DFT results

Tl$_{2}$BaFe$_{3}$F$_{12}$ (C2/m, monoclinic) was studied in r²SCAN+U, where its mean electron effective mass equals 44.00 m_e.

C$_{6}$H$_{5}$ClN$_{2}$O (P2$_{1}$/c, monoclinic) was studied in r²SCAN+rVV10, where its field gradient Vzz (O) equals -14.1 ×10²¹ V/m², its field gradient's asymmetry (O) equals 0.39, its quadrupole coupling size (O) equals 8.71 MHz, its highest NQR line (O) equals 2.54 MHz, its field gradient Vzz (Cl) equals 35.0 ×10²¹ V/m² and its field gradient's asymmetry (Cl) equals 0.16.

SrSi(BO$_{3}$)$_{2}$ (R$\bar{3}$, rhombohedral) was studied in r2SCAN, where its vibrational free energy (50 K) equals 107 meV/atom, its vibrational free energy (100 K) equals 107 meV/atom, its vibrational free energy (200 K) equals 101 meV/atom, its vibrational free energy (298 K) equals 90 meV/atom, its vibrational free energy (600 K) equals 29 meV/atom and its vibrational free energy (1000 K) equals -101 meV/atom.

Cr2OCl2 (Fddd) was studied in r²SCAN+U, where its field gradient Vzz (Cr) equals -2.81 ×10²¹ V/m², its field gradient's asymmetry (Cr) equals 0.19, its quadrupole coupling size (Cr) equals 10.2 MHz, its highest NQR line (Cr) equals 5.13 MHz, its field gradient Vzz (O) equals -0.99 ×10²¹ V/m² and its field gradient's asymmetry (O) equals 0.99.

C11H7AuIN (P-1) was studied in r²SCAN+rVV10, where its field gradient Vzz (N) equals -1.28 ×10²¹ V/m², its quadrupole coupling size (N) equals 0.632 MHz, its highest NQR line (N) equals 0.621 MHz, its field gradient Vzz (I) equals 50.6 ×10²¹ V/m² and its field gradient's asymmetry (I) equals 0.09.

Sc$_{3}$RuGa$_{2}$ (P4/mmm, tetragonal) was studied in r2SCAN, where its mean interband ε2 from 800 to 2500 nm equals 18.

Within PBEsol, KV2S2O (P4/mmm) (+0.8% biaxial strain in the (001) plane) is found to have a net magnetic moment of 0.00 μB/atom.

Within r2SCAN, Gd$_{2}$Te$_{4}$O$_{11}$ (C2/c, monoclinic) is found to have a formation energy of -1.96 eV/atom.

Within r²SCAN with HSE06 band edges, the $\mathrm{Vac_{H}}$ defect in rubidium bisulfate (RbHSO$_{4}$) (Pc, monoclinic) (at (0.0, 0.43, 0.3) on Wyckoff site 2a, growth optimized to form this defect) (remark: further charges may be stable) is found to have a formation energy with Fermi level in mid gap of -0.25 eV.

Ni$_{3}$Au$_{2}$Ga$_{2}$ (R$\bar{3}$m, rhombohedral) was studied in r2SCAN, where its electrons per atom (filled shells, Ni 3d) equals 8.9, its band centre from the Fermi level (filled shells, Ni 3d) equals -1.71 eV, its electrons per atom (filled shells, Au 5d) equals 9.6, its band centre from the Fermi level (filled shells, Au 5d) equals -4.74 eV, its electrons per atom (filled shells, Ga 4s) equals 1.3 and its band centre from the Fermi level (filled shells, Ga 4s) equals -7.27 eV.

Within r²SCAN+rVV10, In$_{2}$SnS (I$\bar{4}$2d, tetragonal) is found to have a states at Fermi level with spin-orbit coupling of 0.00 per eV per atom.

Rb3Mn2I2Cl5 (I4/mmm) was studied in r²SCAN+U+rVV10, where its hole mass (in the ab plane) equals 4.6 m_e and its hole mass (along c) equals 2.2 m_e.

In the lab, ZnCr2O4 (Fd-3m) shows a density of 5290 kg/m³. ZnCr2O4 (P1) was studied in r²SCAN+U, where its energy above hull equals 54 meV/atom and its density equals 5.34 g/cm³.

K$_{3}$SiTe$_{3}$ (C2/m, monoclinic) was studied in r²SCAN+rVV10, where its mean electron effective mass equals 0.62 m_e.

Within r²SCAN+rVV10, amorphous Sn63Ge27Zn10 oxide (remark: a learned potential made the glass) is found to have a density of 5.98 g/cm³.

LaMg$_{5}$ (P6/mmm, hexagonal) was studied in r2SCAN, where its states at the Fermi level per eV per atom of its element (La 5d) equals 1.31 and its states at the Fermi level per eV per atom of its element (La 4f) equals 0.10.